DFT results

r2SCAN+U gives Y₂TiVO₆ (P2₁/c, #14) an E_above_hull of 0.0 meV atom⁻¹ and a crystal density of 5.39 g/cm^3. PBEsol + spin-orbit coupling gives Ti₂Ta₂In (I4/mmm, #139) a Tc (μ* = 0.10) of 2.0 K and a Tc (μ* = 0.16) of 0.63 K. HSE06 predicts that LuSI (Pmmn, #59) has a computed bandgap of 3.4 eV. r2SCAN+rVV10 gives IrSbS₄ (C2/m, #12) a hole density-of-states effective mass of 3.8 mₑ, an effective density of states in the valence band at 300 K of 1.9e+20 cm⁻³ and a splitting of the top two valence bands of 0.33 eV.